Calculated properties

Within r²SCAN, K2CrVN4 in I-4 is found to have a magnetisation μ_0M of 0.092 T and an electron spin polarisation at ε_F of 100 %. Li4SnRuO6 in C2 was studied in r²SCAN, where its magnetisation μ_0M equals 0.20 T. Ti5VZn2 in I4/mmm was studied in r²SCAN, where its magnetisation μ_0M equals 0.19 T and its electron spin polarisation at ε_F equals 19 %. Within r2SCAN+U, K3PuV2O8 in C2/m is found to have a magnetisation μ_0M of 0.25 T. Within r²SCAN, CaLa3Rh4O12 in Pm is found to have a magnetisation μ_0M of 0.047 T and an electron spin polarisation at ε_F of -83 %. Within r²SCAN, Y5Al4 in C2/m is found to have a magnetisation μ_0M of 0.064 T and an electron spin polarisation at ε_F of 24 %. Am(SO4)2·4H2O in Fddd was studied in r2SCAN+rVV10, where its magnetisation μ_0M equals 0.26 T. Within r²SCAN, SrWMnP2 in I-4m2 is found to have a magnetisation μ_0M of 0.37 T and an electron spin polarisation at ε_F of -6 %. Within r²SCAN, Ag3CrO6 in Cmc21 is found to have a magnetisation μ_0M of 0.085 T and an electron spin polarisation at ε_F of -73 %. Within r²SCAN, Cr5C2 in C2/c is found to have a magnetisation μ_0M of 0.090 T and an electron spin polarisation at ε_F of 2 %. Within r2SCAN+rVV10, C2H6O6P2Pu in P21/c is found to have a magnetisation μ_0M of 0.24 T. Cu3(P2O7)2 in P21/c was studied in r²SCAN, where its magnetisation μ_0M equals 0.045 T and its electron spin polarisation at ε_F equals -100 %. Within r²SCAN, VWP4 in Cm is found to have a magnetisation μ_0M of 0.079 T and an electron spin polarisation at ε_F of 6 %. Within r2SCAN+U, BaLa3Mn4O12 in Im-3m is found to have a magnetisation μ_0M of 0.73 T and an electron spin polarisation at ε_F of 100 %. NbNi in R-3m was studied in r²SCAN, where its magnetisation μ_0M equals 0.11 T and its electron spin polarisation at ε_F equals 5 %. Within r2SCAN+rVV10, K3Cu2PuCl9 in C2/m is found to have a magnetisation μ_0M of 0.12 T and an electron spin polarisation at ε_F of 100 %.